Simulation summary

## YMn3Ni2 (space group P6/mmm, no. 191)
PBEsol results
remark: not the ground state
unit cell volume: 79.40 Å³
number of formula units Z: 1
volume per atom: 13.23 Å³

## rock-salt PbSe (space group Fm-3m)
r2SCAN results
unit cell volume (8 atoms): 234.9 Å³

## C2H3NCl4 (space group P2_1/m, no. 11)
r2SCAN+D4 results
unit cell volume: 355.8 Å³
number of formula units Z: 2

## SrCu2GeS3Se (space group P1, no. 1)
PBEsol results
unit cell volume (Z = 1): 168.1 Å³